DFT results

KHSe3 in P-1 was studied in r2SCAN+rVV10, where its cell volume equals 265.6 Å³ and its number of formula units Z equals 2. Within r2SCAN+D3(BJ), SrSb4O6Br2 in I4/mmm is found to have a cell volume of 461.6 Å³ and a number of atoms in the cell of 26. Within MACE-MPA-0 (machine-learned potential), boron trioxide-II is found to have a cell volume (20 atoms) of 151.6 Å³. Within r2SCAN, AlGa8Sc2 in #123 is found to have a cell volume of 193.3 Å³, a number of atoms in the cell of 11 and a volume per atom of 17.57 Å³. GeHf2 in #140 was studied in PET-OMat-S (machine-learned potential), where its cell volume (Z = 4) equals 233.1 Å³ and its volume per atom equals 19.43 Å³. Au3Nb4 in #191 was studied in PBEsol, where its cell volume (7 atoms) equals 122.1 Å³. Within r2SCAN+D3(BJ), 2H-TaTe2 in P63/mmc is found to have a cell volume (Z = 2) of 164.4 Å³ and a volume per atom of 27.40 Å³. Within PBEsol, AlGa2La4 in #166 is found to have a cell volume (hexagonal axes) of 586.0 Å³ and a number of formula units Z of 3.